First-principles data

According to RPBE, the PtIn (10-10) surface (space group P63/mmc, #194) (slab: large) has a ΔE_H (RPBE) of -0.24 eV, a ΔE_S (RPBE) of 0.13 eV and a DFT-RPBE ΔΔE_ads(H − S) of -0.37 eV.
At the RPBE level, the Fe2Ni3 (31-1) surface (space group C2/m, #12) (slab: large) shows a ΔE_H (RPBE) of -0.409 eV.